According to r2SCAN, LiTlPbF4 (P21/m, no. 11) has an electron mass (along b) of 0.78 m_e, an electron mass (at 12° from c) of 1.1 m_e and an electron mass (at 12° from the normal to the bc plane) of 1.8 m_e.
At the r2SCAN level, Nb2Ir2SnSi (Pm, no. 6) shows an energy above hull of 68 meV/atom, a cohesive energy of 6.56 eV/atom, a density of 10.68 g/cm³ and a formation energy with spin-orbit coupling of -0.721 eV/atom.
According to r2SCAN+rVV10 with HSE06 band edges, R-3m GeSb2Te4(0001) on I4/mcm SrS2(100) has a valence offset (film less substrate) of 0.414 eV and a conduction offset (film less substrate) of -1.73 eV.
At the r2SCAN level, K3Ti2NbO8 (P-3m1, no. 164) shows an electrons per atom (filled shells, O 2p) of 4.9 and a band centre from the valence band top (filled shells, O 2p) of -1.87 eV.
According to r2SCAN, Al3P2As (P3m1, no. 156) (at 1 GPa) has a lowest optical phonon at the zone centre (negative if imaginary) of 83.03 cm⁻¹, a mean lattice thermal conductivity at 300 K of 60.90 W/(m K), a lattice thermal conductivity across the c axis at 300 K of 69.53 W/(m K), a lattice thermal conductivity along the c axis at 300 K of 43.65 W/(m K) and a mean lattice thermal conductivity at 300 K with a single isotope of each element of 60.90 W/(m K).
At the HSE06 level, AgRhTe4 (P2/m, no. 10) shows a computed band gap of 0.00 eV.
According to r2SCAN+U+rVV10, rhombohedral chromic bromide has a mean phonon frequency (Cr) of 236 cm-1 and a mean phonon frequency (Br) of 126 cm-1.
According to r2SCAN, YRuPd2Ga4 (R-3m, no. 166) has a mean Bader basin volume (Y) of 16.8 Å³, a mean Bader basin volume (Ru) of 16.6 Å³, a mean Bader basin volume (Pd) of 19.5 Å³ and a mean Bader basin volume (Ga) of 15.4 Å³.
According to PBEsol, SnSi3 (Cm, no. 8) (-1.5% biaxial strain in the (001) plane) has an energy relative to the unstrained cell of 4.949 meV/atom and a mean in-plane stress, positive in tension of -2.317 GPa.
At the r2SCAN+rVV10 level, C12H12Cl2GaN (P21, no. 4) shows a quadrupole coupling size (Ga) of 56.0 MHz and a highest NQR line (Ga) of 28.7 MHz.
At the PBEsol level, the point defect Mo_Fe in full-Heusler FeCo2Ga (1 in 8) shows a substitution energy of 0.74 eV.
According to HISS, SrMnF5 (C2/c, no. 15) (remark: not the ground state; doubtful) has a computed widest gap near the Fermi level of 4.494 eV.
According to r2SCAN, ZrTiNi2Cu2Al2 (P-4m2, no. 115) has a plasma frequency of 3.35 eV, a rms Fermi velocity of 3.64 ×10⁵ m/s, a resistivity times mean free path of 17.0 ×10⁻¹⁶ Ω m², a lowest plasma frequency of 3.29 eV, a highest plasma frequency of 3.39 eV and a resistivity times mean free path along best axis of 16.9 ×10⁻¹⁶ Ω m².
According to r2SCAN, Cu at infinite dilution in Cr5B6 (Cmmm, no. 65) has a heat of solution of Cu of 0.98 eV, a heat of solution of Cu at saturation of 0.98 eV, a change of volume by one atom of Cu of 1.5 Å³ and an excess of the heat at saturation over that from the element of 0.00 eV.
According to r2SCAN, the (010) facet of Cd3ZnO4 (Pmn21, no. 31) (O-terminated, with CdZnO beneath, from the bulk band edges) has a surface ionization energy of 6.06 eV.
At the r2SCAN level, Hf3Pd12Al (P4/mmm) shows a resistivity times mean free path along worst axis of 133 ×10⁻¹⁶ Ω m².
According to rVV10, Sn3ZnO4 (Amm2, no. 38) (-3% biaxial strain in the (001) plane) has a lowest optical phonon at the zone centre (negative if imaginary) of 66.97 cm⁻¹.
According to HSE06, Zr3Ga (Pm-3n, no. 223) (on the lattice of Ti3Ga) has a density of states within about 0.2 eV of the Fermi level of 0.774 states/eV per atom.
At the r2SCAN level, Au14SnAs (Amm2) shows a states at the Fermi level of 0.27 per eV per atom.
According to r2SCAN+rVV10, BiIrS2 (P3m1, no. 156) has a nearest neighbours (Ir–S) of 2.34 Å and a nearest neighbours (Bi–S) of 2.67 Å.
At the r2SCAN level, Ag2HgSnS4 (I-42m, no. 121) (+0.5% uniaxial strain along [001]) shows a lowest optical phonon at the zone centre (negative if imaginary) of 23.57 cm⁻¹.
At the r2SCAN level, V2S5 (P1) (remark: the magnetic order is undecided) shows a largest atomic moment of 1.55 μB and a magnetisation of 0.12 T.
According to r2SCAN, Sr2Ag2Ge (C2/c, no. 15) has an electrons per atom (filled shells, Ag 4d) of 9.9, a band centre from the Fermi level (filled shells, Ag 4d) of -5.29 eV, an electrons per atom (filled shells, Ge 4s) of 1.7, a band centre from the Fermi level (filled shells, Ge 4s) of -8.25 eV, an electrons per atom (filled shells, Ge 4p) of 4.0 and a band centre from the Fermi level (filled shells, Ge 4p) of -2.01 eV.
At the r2SCAN level, NiRhAs (Pnma, no. 62) shows a formation energy of -0.40 eV/atom.
At the r2SCAN level, NiGaV3Se8 (R3m) (at 300 K) shows a frequency below which heat is carried in 100 nm grains (50%) of 47 cm-1 and a frequency below which heat is carried in 100 nm grains (90%) of 97 cm-1.
At the r2SCAN+U level, Sr2MnSbO6 (I4/m) shows a net magnetic moment of 0.40 μB/atom.
According to HSE06, the point defect v_V⁰ in Al2V2O7 (C2/c, no. 15) (44-atom cell, from the pure elements) (remark: doubtful: it includes the strain energy of another functional's geometry) has a formation energy of 7.86 eV.
At the r2SCAN level, Y2Pd2In (C2/c, no. 15) shows a states at the Fermi level per eV per atom of its element (Y 4d) of 0.66, a states at the Fermi level per eV per atom of its element (Pd 4d) of 0.19, a states at the Fermi level per eV per atom of its element (In 5s) of 0.021 and a states at the Fermi level per eV per atom of its element (In 5p) of 0.73.
According to r2SCAN, DyRh2B2C (I4/mmm) has a shear modulus of 54.5 GPa, a Young's modulus of 151 GPa, a Poisson ratio of 0.38, a density of 9.12 g/cm³, a hydrostatic bulk modulus of 216 GPa and a universal anisotropy index of 2.6.
At the r2SCAN+rVV10 level, C14H11N2O11Tb (P-1, no. 2) shows an elastic constant (C45) of 0.7 GPa, an elastic constant (C46) of 0.9 GPa and an elastic constant (C56) of -6.4 GPa.
According to r2SCAN, La2Zn7Ge (P-4m2, no. 115) has a mean Bader charge (La) of 1.50 e, a mean Bader charge (Zn) of -0.33 e and a mean Bader charge (Ge) of -0.69 e.
At the r2SCAN level, ScTiZn2 (Fm-3m) shows a permittivity at 633 nm (ε1) of -1.3 and a permittivity at 633 nm (ε2) of 14.